compound  space group  functional  normalized volume derivative of the magnetic moment, (V/M)(dM/dV)  bulk modulus −V(∂P/∂V) [GPa]
Ti8PdSi2Sb4  I-42m  r2SCAN meta-GGA  8.18  118
GdPt<sub>2</sub>In  P6<sub>3</sub>/mmc, hexagonal  r2SCAN meta-GGA  0.06  130
Ti<sub>3</sub>Fe<sub>2</sub>Co  P4/mmm, tetragonal  r2SCAN meta-GGA  5.49  132
Sr5Au2Bi  I4/mcm  r2SCAN meta-GGA  -0.28  29.9